[r2SCAN with independent particles and HSE06's gap] tetragonal LaOF (P4/nmm): Abbe number = 52.3, spread of the absorption onset energy E_onset between polarisations = 0.07 eV, IPA optical dielectric constant = 3.24, maximum theoretical power conversion efficiency (PCE) of a solar absorber layer 500 nm thick = 0.0 %, α at λ = 589 nm = 0.00 per μm